First-principles data

Crystal & Space group & Method & E_above_hull [meV per atom] & ρ [g/cm^3] \\
\hline
monoclinic Na3Ag3CuF8 & C2/m & r²SCAN+U & 29 & 4.80 \\